DFT results

1. Sc₃RuPt₂Ga₃ (P6̄2m): r²SCAN superconducting gap 0.14 meV, gap spread 40 %, London penetration depth 76 nm, coherence length 340 nm, Sommerfeld coefficient with phonon enhancement 17 mJ/(K² mol of formula units), states of both spins at Fermi level 0.55 per eV per atom
2. Mg₄Ir₇As₆ (Im3̄m): r²SCAN superconducting gap 0.38 meV, gap spread 21 %, London penetration depth 94 nm, coherence length 120 nm, Sommerfeld coefficient with phonon enhancement 23 mJ/(K² mol of formula units), states of both spins at Fermi level 0.35 per eV per atom